* GaAl₂As₂Sb [P3m1]: HSE06 unit-cell volume (Z = 1) 149.9 Å³
* C₁₈H₂₄N₄O₈S₂ [P1̄]: r2SCAN+rVV10 unit-cell volume 521.9 Å³, number of atoms in the cell 56, volume per atom 9.320 Å³
* La2W4SiGe3C2 [I4mm]: HSE06 unit-cell volume 399.7 Å³, number of formula units Z 2, volume per atom 16.65 Å³
* Al2NP [P-6m2]: rev-vdW-DF2 unit-cell volume 66.73 Å³, number of atoms in the cell 4
* K₂NaNpF₆ [P2₁/c]: r2SCAN+U unit-cell volume (Z = 2) 348.8 Å³, volume per atom 17.44 Å³
* SiGe [C2/m]: GGA-PBEsol unit-cell volume (16 atoms) 340.0 Å³, volume per atom 21.25 Å³
* rhodium aluminide [P4/mmm]: GGA-PBEsol unit-cell volume (Z = 1) 26.25 Å³
* Al₄GaP₄As [Imm2]: PET-OMat-S (machine-learned potential) unit-cell volume 427.7 Å³, number of atoms in the cell 20, volume per atom 21.38 Å³
* Bi₄S₄ICl₃ [Pm]: PBE+D3(BJ) unit-cell volume 318.4 Å³, number of formula units Z 1
* NaAg₃Te₄O₁₄ [C2/m]: r²SCAN unit-cell volume (Z = 2) 558.0 Å³, volume per atom 12.68 Å³
* In₄AlN₃P₂ [R3m]: r2SCAN+rVV10 unit-cell volume (hexagonal axes) 537.5 Å³, number of formula units Z 3, volume per atom 17.92 Å³
* PS₂ [P3̄m1]: r2SCAN+D3(BJ) unit-cell volume 53.25 Å³, number of formula units Z 1
* GeC2N4 [Pn-3m]: WC unit-cell volume 326.1 Å³, number of atoms in the cell 14
* Tl2SnTeO6 [P-31c]: r²SCAN unit-cell volume 367.0 Å³, number of atoms in the cell 20
* Ca2La2O2S3 [C2/m]: vdW-DF unit-cell volume (Z = 2) 441.7 Å³
* CIn₄Cl₆O [R3m]: rVV10 unit-cell volume (hexagonal axes) 1088 Å³, number of atoms in the cell 36, volume per atom 30.22 Å³
* ZrTa₂C₃ [Immm]: GGA-PBE unit-cell volume 141.0 Å³, number of atoms in the cell 12
* ScAg2Si2 [I4/mmm]: vdW-DF-C09 unit-cell volume (10 atoms) 172.8 Å³, volume per atom 17.28 Å³
* Th4Mn2Ni8Be3Si3As4N4 [I4/mmm]: r²SCAN unit-cell volume (Z = 2) 824.3 Å³
* YHfAg [P2₁/m]: HSE06 unit-cell volume 142.1 Å³, number of formula units Z 2, volume per atom 23.69 Å³
* ThCo3Ni2 [Cmmm]: r²SCAN unit-cell volume (Z = 2) 169.4 Å³
* CoNi₃Zn [P2₁/m]: r²SCAN unit-cell volume (Z = 2) 110.0 Å³
* Pb₂TeS [P4/mmm]: WC unit-cell volume 120.9 Å³, number of formula units Z 1
* sodium disulfide [Immm]: PET-OMat-S+D3(BJ) (machine-learned potential) unit-cell volume 179.4 Å³, number of atoms in the cell 8, volume per atom 22.43 Å³